First-principles data

* Na2CrVN4 (I-4): r2SCAN energy above hull 64 meV/atom, cohesive energy 4.36 eV/atom, states at Fermi level 0.19 per eV per atom, unenhanced Sommerfeld coefficient 3.60 mJ/(mol K²), density 3.19 g/cm³
* PbZnNi6 (P-6m2): PBEsol+DMFT electronic heat capacity coefficient γ 56.768 mJ/(mol K²)